Computed values

Ag₂ZnSiTe₄ [I4̄, No. 82] was studied in r²SCAN, where its magnetic moment equals 0.00 μB/formula unit. La₂FeAlO₆ [R32, No. 155] was studied in r²SCAN, where its magnetic moment equals 0.00 μB/formula unit. Within r2SCAN+rVV10, Na₃YBr₆ [P2₁/c, No. 14] is found to have a magnetic moment of 0.00 μB/formula unit. KPO₂F₂ [Pnma, No. 62] was studied in r²SCAN, where its magnetic moment equals 0.00 μB/formula unit. Within r2SCANh, Y₃ScO₆ [R3̄, No. 148] is found to have a magnetic moment of 0.00 μB/formula unit. Within r²SCAN, Nb₃Mn₈Al [Cm, No. 8] is found to have a magnetic moment of 0.00 μB/formula unit. Within B1WC, C10H14FeN4O12 [P-1] (remark: another spin order may be lower) is found to have a magnetic moment of 4.00 μB/formula unit. BiOF [P4₁22, No. 91] was studied in r²SCAN, where its magnetic moment equals 0.00 μB/formula unit. Ti5Sn2C4 [R-3m] was studied in r²SCAN, where its magnetic moment equals 0.00 μB/formula unit. Within r²SCAN, CoCO₃ [R3̄c, No. 167] (remark: not the ground state) is found to have a magnetic moment of 3.0 μB/formula unit. LiNi4Cd8 [I4/mmm] was studied in r²SCAN, where its magnetic moment equals 0.00 μB/formula unit. Within r2SCAN+rVV10, Ba3SnS4 [R3m] is found to have a magnetic moment of 0.00 μB/formula unit. cubic perovskite KMnF₃ [Pm3̄m, No. 221] was studied in HSE, where its magnetic moment equals 0.00 μB/formula unit. Re₃S₂Br₅ [I4̄, No. 82] was studied in GGA-PBE, where its magnetic moment equals 0.00 μB/formula unit. Within PBEsol+SOC, Au₄MnTe₄ [I4̄2m, No. 121] (remark: another spin order may be lower) is found to have a magnetic moment of 3.90 μB/formula unit. Fe₄O₅ [C2, No. 5] was studied in r2SCAN+U, where its magnetic moment equals 0.00 μB/formula unit. Within r2SCAN+rVV10, RbTlSe3 [Cmc21] is found to have a magnetic moment of 0.00 μB/formula unit. Within r²SCAN, YNiPt2 [P63/mmc] is found to have a magnetic moment of 0.97 μB/formula unit. Within r²SCAN, Ag2HgGeTeSe3 [Cm] is found to have a magnetic moment of 0.00 μB/formula unit. Within mBEEF, Bi₂Mo₂O₇ [Fd3̄m, No. 227] is found to have a magnetic moment of 4.00 μB/formula unit. Within r²SCAN, Li2CdGe [Fm-3m] is found to have a magnetic moment of 0.00 μB/formula unit. Within r2SCAN+rVV10, YCuSb₂ [P4/nmm, No. 129] is found to have a magnetic moment of 0.00 μB/formula unit. Within r²SCAN, NiZn₂ [P6₃/mmc, No. 194] is found to have a magnetic moment of 0.00 μB/formula unit. CsNaCo₄As₄ [I4mm, No. 107] was studied in r²SCAN, where its magnetic moment equals 0.00 μB/formula unit.